Calculated properties

DFT-r2SCAN predicts that AgGeNbO5(110) (C2/c) (terminated by O over AgGeO) has a surface relaxation Δz of the outer O atoms (relative to the slab center, outward positive) of -0.14 Å.
DFT-r2SCAN predicts that CuGaTeS (I212121) (at 300 K) has a frequency at 50% cumulative lattice thermal conductivity of 36 cm^-1 and a frequency at 90% cumulative lattice thermal conductivity of 58 cm^-1.
r2SCAN + spin-orbit coupling predicts that p-type transport in ScAlO3 (P2_1/m) has a peak thermoelectric power factor per relaxation time at 300 K of 27 ×10¹⁰ W/(m K² s), a peak thermoelectric power factor per relaxation time at 600 K of 42 ×10¹⁰ W/(m K² s) and a peak thermoelectric power factor per relaxation time at 900 K of 45 ×10¹⁰ W/(m K² s).
PET-OMat-S (machine-learned potential) predicts that InAl2PAs2 (Cm) has a formation energy from the elements of -0.42 eV per atom.
DFT-r2SCAN gives Ti3SnH (Pm-3m) a shortest Ti–H bond length of 2.08 Å and a shortest Ti–Sn bond length of 2.95 Å.
DFT-r2SCAN predicts that LaYZnAl (F-43m) has a formation energy from the elements of -0.38 eV per atom.
r2SCAN+rVV10 with HSE06 band edges gives the La_Hg defect in Ag2HgSnTe2S2 (C2) (in the growth limit that most favours this defect) a formation energy at the VBM for charge state +1 of 1.15 eV, a formation energy at the VBM for charge state 0 of 1.79 eV and a formation energy at the VBM for charge state -1 of 3.10 eV.
r2SCAN with HSE06 band edges predicts that the S_Cd defect in CdBeS2 (Pna2_1) has a transition level ε(+1/+2) measured from the VBM of 0.18 eV, a transition level ε(+1/+2) measured down from the CBM of 3.41 eV, a transition level ε(0/+1) measured from the VBM of 0.97 eV, a transition level ε(0/+1) measured down from the CBM of 2.62 eV, a transition level ε(-1/0) measured from the VBM of 1.92 eV and a transition level ε(-1/0) measured down from the CBM of 1.67 eV.
r2SCAN+rVV10 gives amorphous B56Si44 oxide (remark: a learned potential made the glass) a density ρ of 2.061 g/cm³, a Young's modulus E of 39.822 GPa, a mean number of nearest neighbours around a cation of 3.436, a mean nearest-neighbour bond distance of 1.495 Å and a ΔEf of -2.728 eV per atom.
HSE06 + spin-orbit coupling gives n-type conduction in Ag2InGaTe4 (I-4) a peak thermoelectric power factor per relaxation time at 300 K of 1.1 ×10¹⁰ W/(m K² s), a peak thermoelectric power factor per relaxation time at 600 K of 3.6 ×10¹⁰ W/(m K² s) and a peak thermoelectric power factor per relaxation time at 900 K of 12 ×10¹⁰ W/(m K² s).
DFT-r2SCAN gives SrEuCu2Sn4 (Amm2) a magnitude of the spin contribution to the europium magnetic moment in the presence of SOC of 6.84 μB.
GAM predicts that the S_O defect (site 2 of 2) in NaHgPO4 (Cmcm) (1 out of 16) has a calculated maximum gap around the Fermi energy of 1.175 eV and a calculated E_gap (HOMO-LUMO) of 1.175 eV.